Simulation summary

* MoAlSi [Fdd2]: DFT-r2SCAN energy above the convex hull 29 meV per atom, cohesive energy (E_coh) 5.02 eV/atom, Fermi-level density of states 0.54 per eV per atom, Sommerfeld constant without mass enhancement 3.78 mJ/(mol K²), ρ 5.89 g/cm³
* AgNi2Sb4 [C2/m, monoclinic]: PBEsol+DMFT γel 5.719 mJ/(mol K²)
* TaNb2WC4 [R3m]: PBEsol+DMFT γel 6.120 mJ/(mol K²)
* Nb4W5 [I4/mmm]: PBEsol+DMFT γel 12.249 mJ/(mol K²)